Compound  Symmetry  Method  Theoretical E_gap [eV]
Cs4La3O8Y  #166  HSE06  3.83
MgNi2Sb  #225  r2SCAN  0.00
C3Nb4TaTi  #8  r2SCAN  0.00
Be8OSe7  #156  HSE06  2.97